Calculated properties

CH6Br3CaP (P1) by r2SCAN+rVV10 -> mean Bader basin volume (Ca) 13.6 Å³, mean Bader basin volume (C) 13.6 Å³, mean Bader basin volume (P) 8.5 Å³, mean Bader basin volume (H) 7.9 Å³, mean Bader basin volume (Br) 41.9 Å³
Ni4Fe5 (I4/mmm) by DFT-r2SCAN -> mean Bader basin volume (Fe) 11.0 Å³, mean Bader basin volume (Ni) 11.7 Å³